DFT results

GeS2 (P-4m2), temperature: 300 by Boltzmann equation in r²SCAN+rVV10 -> r²SCAN+rVV10 κ_l,avg at room temperature 25.5 W/(m K), κ_lat along the lowest-conductivity axis (T = 300 K, BTE, r²SCAN) 1.64 W/(m K), ratio of κ_L in the most conductive direction to that in the least conductive at room temperature (Boltzmann transport, r²SCAN) 22.77, average phonon linewidth-to-frequency ratio at room temperature from the Boltzmann transport equation with r2SCAN 0.80 %, proportion of κ_L due to wave-like phonon tunnelling at room temperature (Boltzmann equation, r2SCAN) 1.00 %